Within BEEF-vdW, YCr in Pm-3m, cubic (compare: elements) is found to have a formation energy in BEEF-vdW of 0.226 eV per atom and a spread of the formation energy over BEEF-vdW's ensemble of 0.220 eV per atom.